First-principles data

Calculations on GaAl3P2Bi2 (R3m) (+1.5% biaxial strain in the (0001) plane, other dimensions held) with r²SCAN yield a lowest Γ-point phonon frequency excluding acoustic modes (imaginary reported as negative) of 32.69 cm⁻¹.
With r²SCAN, we obtain for In6P2As3Sb (P3m1) (remark: metallic, and in good metals electrons carry most of the heat; the lattice part leaves out scattering by electrons, so may be too high) a lowest Γ-point phonon frequency excluding acoustic modes (imaginary reported as negative) of 26.89 cm⁻¹, a directionally averaged lattice thermal conductivity κ_L at 300 K of 13.27 W/m·K, a 300 K lattice thermal conductivity (LTC) transverse to the c axis of 14.77 W/m·K and an isotropic average of the lattice thermal conductivity tensor at 300 K in the absence of isotopic disorder of 13.30 W/m·K.
Calculations on ScTiAu2 (P4/mmm) with PET-OMat-S (machine-learned potential) yield a lowest Γ-point phonon frequency excluding acoustic modes (imaginary reported as negative) of 57.19 cm⁻¹.
Calculations on PH4Br (P4/nmm) (+4.5% shear strain between [100] and [001]) with r2SCAN+D3(BJ) yield a lowest Γ-point phonon frequency excluding acoustic modes (imaginary reported as negative) of 61.68 cm⁻¹.
Calculations on LiS8 (P-1) with rVV10 (remark: doubtful: the cells may differ in a second way, such as a distortion that only some of them made, so their differences needn't come from the stated change) yield a lowest Γ-point phonon frequency excluding acoustic modes (imaginary reported as negative) of 12.98 cm⁻¹.
With PET-OMAD-S+D3(BJ) (machine-learned potential), we obtain for AlSCl (P3m1) (+0.5% uniaxial strain along [1-100]) a lowest Γ-point phonon frequency excluding acoustic modes (imaginary reported as negative) of 62.12 cm⁻¹.
With LDA, we obtain for SnSi7 (I-42m) (on the lattice of GeSi7) a lowest Γ-point phonon frequency excluding acoustic modes (imaginary reported as negative) of 95.92 cm⁻¹.
Calculations on Mg4SnSiO8 (P3m1) with rigid-ion Morse (force field) yield a lowest Γ-point phonon frequency excluding acoustic modes (imaginary reported as negative) of -64.94 cm⁻¹.
With PBEsol, we obtain for Sr3AsBi (Pmmn) a lowest Γ-point phonon frequency excluding acoustic modes (imaginary reported as negative) of 10.37 cm⁻¹.
Calculations on CaTc2O8 (P-3m1) with r2SCAN+D3(BJ) yield a lowest Γ-point phonon frequency excluding acoustic modes (imaginary reported as negative) of 66.14 cm⁻¹.
With HSE06+D3(BJ), we obtain for PtTe (R-3m) (-0.8% biaxial strain in the (0001) plane) a lowest Γ-point phonon frequency excluding acoustic modes (imaginary reported as negative) of 100.3 cm⁻¹.
Calculations on rhombohedral Sb2Te3 with r2SCAN+D3(BJ) yield a lowest Γ-point phonon frequency excluding acoustic modes (imaginary reported as negative) of 47.83 cm⁻¹.
Calculations on Li2GaBS4 (I-4) with r²SCAN yield a lowest Γ-point phonon frequency excluding acoustic modes (imaginary reported as negative) of 135.3 cm⁻¹.
With r²SCAN, we obtain for CdS (R3m) (+2.25% biaxial strain in the (0001) plane) a lowest Γ-point phonon frequency excluding acoustic modes (imaginary reported as negative) of 31.05 cm⁻¹.
With r²SCAN, we obtain for CdZn4Se4Te (R3m) a lowest Γ-point phonon frequency excluding acoustic modes (imaginary reported as negative) of 25.64 cm⁻¹.
Calculations on In3Ga2P3Bi2 (R3m) with MACE-MPA-0 (machine-learned potential) yield a lowest Γ-point phonon frequency excluding acoustic modes (imaginary reported as negative) of 13.81 cm⁻¹.